First-principles data

formula & space group & case & functional & result \\
\hline
Al4 Ba4 Si3 Sn1 & P-6m2, #187 & - & r2SCAN+rVV10 & compression modulus 51 GPa \\
K2 Sc2 Se6 Zr1 & C2/m, #12 & - & r2SCAN + SOC & electronic band gap at the r2SCAN+SOC level 1.24 eV \\
Na2 Ni1 O2 & R-3m, #166 & using the Ag2NiO2 cell parameters & DFT-r2SCAN & lowest Γ-point phonon frequency excluding acoustic modes (imaginary reported as negative) 112.3 cm-1 \\
Al1 Cr1 Mg1 S4 & Imma, #74 & - & DFT-r2SCAN & heat of formation -1.29 eV/atom \\